Calculated properties

Q: What does r²SCAN give for MnPb$_4$S$_2$Te$_3$ (I4mm, #107) (remark: another spin order may be lower)?
A: The net moment per formula unit is 5.0 μB.

Task: estimate the r²SCAN result for TaRh$_3$Ge$_3$ (Pm, #6).
Answer: total magnetic moment per formula unit 0.00 μB

Task: estimate the r2SCAN+rVV10 result for Ag$_3$CuCl$_8$ (C2/m, #12).
Answer: magnetic moment per formula unit 0.00 μB

Task: estimate the r²SCAN result for Mg$_4$SiP$_4$ (P$\bar{4}$3m, #215).
Answer: total spin moment 0.00 μB per formula unit

Task: estimate the PBE result for VFe$_2$Hf (Fm$\bar{3}$m, #225).
Answer: magnetic moment per formula unit 0.94 μB

Q: What does r²SCAN give for SmTa$_{26}$C$_{27}$ (Fm$\bar{3}$m, #225) (remark: 4f moments left out)?
A: The magnetic moment is 0.00 μB/formula unit.

Task: estimate the r²SCAN result for LaFeGa4 (Cmcm).
Answer: total spin moment 0.00 μB/formula unit

Q: What does r²SCAN give for ScAl$_3$O$_6$ (P2, #3)?
A: The total magnetic moment is 0.00 μB per formula unit.

Q: What does vdW-DF-cx give for C$_{14}$H$_{10}$Cl$_4$FeO$_2$S$_7$ (P$\bar{1}$, #2) (remark: other calculations of this phase find no net moment)?
A: The total spin moment per formula unit is 5.00 μB.

Task: estimate the r2SCAN+rVV10 result for CsCuAmSe$_3$ (Cmcm, #63).
Answer: magnetic moment per formula unit 0.00 μB

Task: estimate the r²SCAN result for W$_3$ReB$_2$ (Fmm2, #42).
Answer: magnetic moment per formula unit 0.00 μB

Q: What does PBEsol give for FeNbS$_4$ (P$\bar{6}$m2, #187) (remark: another spin order may be lower)?
A: The total magnetic moment is 1.67 μB per formula unit.

Q: What does r²SCAN give for PtAu$_2$ (P$\bar{3}$m1, #164)?
A: The net moment is 0.00 μB/formula unit.

Q: What does r2SCAN+rVV10 give for Tl$_2$Te$_4$Br (Cmmm, #65)?
A: The total magnetic moment is 0.00 μB/formula unit.

Task: estimate the r²SCAN result for Li$_2$Ni$_3$O$_6$ (C2/m, #12).
Answer: net moment per formula unit 0.00 μB

Task: estimate the r2SCAN+rVV10 result for PON (Pca2$_1$, #29).
Answer: total magnetic moment per formula unit 0.00 μB